Simulation summary

| Compound | Symmetry | System | Functional | Remark | Result | measured |
|---|---|---|---|---|---|---|
| cubic Sc7S8 | Fm-3m, no. 225 | - | DFT-r2SCAN | - | calculated Eg 0.00 eV | - |
| trigonal In2Al4PSb5 | P3m1, no. 156 | on the lattice of In2Ga4PSb5 | DFT-HSE06 | - | calculated Eg 0.28 eV | - |
| triclinic Na2BiCuF8 | P-1, no. 2 | - | DFT-HSE06 | - | calculated minimum direct band gap 1.51 eV; calculated electronic band gap Eg with SOC included 1.29 eV; calculated min. direct gap (incl. SOC) 1.47 eV | - |
| monoclinic Cs2Cu2HgCl6 | C2/m, no. 12 | - | r²SCAN+rVV10 | - | ΔHf -1.34 eV atom⁻¹ | - |
| orthorhombic ZnNiPtO4 | Imma, no. 74 | - | r²SCAN+U | - | ΔHf -1.20 eV atom⁻¹ | - |
| rhombohedral Cs3Tl3SrBr8 | R-3m, no. 166 | - | DFT-HSE06 | - | calculated minimum direct band gap 4.59 eV; calculated electronic band gap Eg with SOC included 4.18 eV; calculated min. direct gap (incl. SOC) 4.34 eV | - |
| trigonal SrMgPt2Al2 | P-3m1, no. 164 | - | DFT-r2SCAN | - | interband contribution to ε2 at 0.5 eV 26; interband contribution to ε2 at 0.75 eV 34; interband contribution to ε2 at 1 eV 18; interband contribution to ε2 at 1.25 eV 9.6; interband contribution to ε2 at 1.5 eV 9.4; interband contribution to ε2 at 2 eV 14 | - |
| monoclinic La4SnPbO10 | P2/m, no. 10 | - | B3LYP | - | calculated direct band gap 3.150 eV | - |
| PdGa5 contact to c-BN(110) | - | - | DFT-r2SCAN | - | interfacial energy 3.36 J m⁻² | - |
| monoclinic Au3BiSe4 | C2/m, no. 12 | - | DFT-r2SCAN | - | lowest optical phonon frequency at Γ (imaginary shown as negative) -92.91 cm-1 | - |
| SrPb3Se4 | Cmmm | - | PET-OMat-S (machine-learned potential) | - | lowest optical phonon frequency at Γ (imaginary shown as negative) 28.79 cm-1 | - |
| YW2Si2C | P4/mmm | - | DFT-r2SCAN | - | intraband plasma frequency 4.27 eV; rms band velocity at the Fermi level 5.41 ×10⁵ m/s; ρ·λ 15.1 ×10⁻¹⁶ Ω m²; smallest intraband plasma frequency 3.76 eV; Drude plasma energy (maximum over directions) 4.50 eV; ρλ along the most favorable axis 13.9 ×10⁻¹⁶ Ω m² | - |
| orthorhombic zinc germanium nitride | - | +2% uniaxial strain along [100], other dimensions held | DFT-r2SCAN | - | lowest optical phonon frequency at Γ (imaginary shown as negative) 130.3 cm-1; average ε∞ 5.599; directionally averaged long-wavelength refractive index 2.366 | ZnGeN2 (Pna21): refractive index = 2.34 (film, at 632.8 nm, in the basal plane, TM guided mode, assumed to be n_y) |
| monoclinic La8Au2Ga | C2/m, no. 12 | - | DFT-r2SCAN | - | CIE 1976 lightness 85; color coordinate a* 0.00; CIELAB b* 2; C*ab 2 | - |
| orthorhombic Mg6Pd2AlGa | Pmm2, no. 25 | -0.5% uniaxial strain along [010] | SevenNet-0 (machine-learned potential) | doubtful: it relaxed to a cell whose proportions differ from the given one's by over 8% | volume 19.5 A^3/atom | - |
| rhombohedral Ti8C5 | R-3m, no. 166 | - | PBEsol+DMFT at 600 K with a fixed double counting | - | share of the density of states projected onto magnetic ions at the poorer gap edge in dynamical mean-field theory (0 if there is no gap or a wide band sets it) 0.00 % | - |